Simulation summary

PBEsol+DMFT gives TiGe in Pnma an electronic specific heat coefficient of 1.204 mJ/(mol K²).

r²SCAN gives CuAu5Ga2 in Pbam an energy above the ground-state hull of 61 meV per atom, a cohesive energy of the solid of 3.41 eV/atom, a DOS at E_F of 0.26 per eV per atom, a γ_band of 4.80 mJ/(mol K²), a volumetric mass density of 14.59 g/cm^3 and a formation energy with SOC of -0.083 eV/atom.

r²SCAN gives MgTiAl2 in P4/mmm an energy above the ground-state hull of 83 meV per atom, a cohesive energy of the solid of 3.67 eV/atom, a DOS at E_F of 0.26 per eV per atom, a γ_band of 2.48 mJ/(mol K²) and a volumetric mass density of 3.12 g/cm^3.

r²SCAN+rVV10 gives Ba2Sr2Bi2O in I4/mmm a C_v(50 K) of 95.2 J/(mol K), a C_v(100 K) of 140.0 J/(mol K), a C_v(200 K) of 163.1 J/(mol K), a C_v(298 K) of 168.7 J/(mol K), a C_v(600 K) of 172.9 J/(mol K) and a C_v(1000 K) of 174.3 J/(mol K).

r²SCAN gives PdCuAsO in P4/nmm an energy above the ground-state hull of 310 meV per atom, a cohesive energy of the solid of 3.77 eV/atom, a DOS at E_F of 0.55 per eV per atom, a γ_band of 5.20 mJ/(mol K²) and a volumetric mass density of 6.52 g/cm^3.

Experimentally, CdI2 (α, hexagonal) has a heat capacity of 80 J/(mol K). r²SCAN+rVV10 predicts that cadmium diiodide (CdI2) in R-3m has a C_v(50 K) of 48.6 J/(mol K), a C_v(100 K) of 66.3 J/(mol K), a C_v(200 K) of 72.6 J/(mol K), a C_v(298 K) of 73.8 J/(mol K), a C_v(600 K) of 74.7 J/(mol K) and a C_v(1000 K) of 74.7 J/(mol K).

r²SCAN predicts that Y3Ir2In4 in P-6 has an energy above the ground-state hull of 0.0 meV per atom, a cohesive energy of the solid of 4.79 eV/atom, a DOS at E_F of 0.57 per eV per atom, a γ_band of 12.15 mJ/(mol K²), a volumetric mass density of 9.08 g/cm^3 and a formation energy with SOC of -0.763 eV/atom.

r²SCAN gives EuPdAt4O12 in C2 an energy above the ground-state hull of 53 meV per atom, a DOS at E_F of 0.32 per eV per atom, a γ_band of 13.7 mJ/(mol K²), a volumetric mass density of 8.07 g/cm^3 and a formation energy with SOC of -0.656 eV/atom.